Simulation summary

compound; space group; case; functional; remark; result; expt.
C40 tungsten silicide (WSi2); -; -; r2SCAN; -; entropy at 298.15 K 66.24 J/(mol K); WSi2 (I4/mmm): standard entropy 63 J/(mol K) (single crystal)
amorphous Zr64Ta36 oxide; -; -; r2SCAN+rVV10; a learned potential made the glass; "vibrational entropy at 300 K 2.32 k_B per atom; zero point energy EZP 69.8 meV per atom"; -
Hf3TaRh2; P4/mmm; -; PBEsol+DMFT; -; electronic specific heat coefficient 8.880 mJ/(mol K²); -
Sr2CoCuP2; P-6m2; -; PBEsol+DMFT; -; electronic specific heat coefficient 15.636 mJ/(mol K²); -
trigonal CoAuCuBi3; No. 164; -2.4% biaxial strain in the (11-20) plane; PBEsol+DMFT; -; electronic specific heat coefficient 10.998 mJ/(mol K²); -
monoclinic Sr2PtSb2; No. 12; -; r2SCAN+rVV10; -; "energy above the convex hull 57 meV per atom; crystal binding energy relative to isolated atoms 4.17 eV atom⁻¹; electronic density of states at the Fermi level N(EF) 0.52 per eV per atom; Sommerfeld constant without mass enhancement 6.05 mJ/(mol K²); mass per unit volume 6.96 g/cc; formation enthalpy with spin-orbit coupling -1.033 eV atom⁻¹"; -
tetragonal ordered NiS0.5Te0.5; No. 115; on the lattice of Cu2STe; PBEsol+DMFT; -; electronic specific heat coefficient 9.000 mJ/(mol K²); -
tetragonal PdPt3Ag2Ga2; No. 107; -; PBEsol+DMFT; -; electronic specific heat coefficient 5.136 mJ/(mol K²); -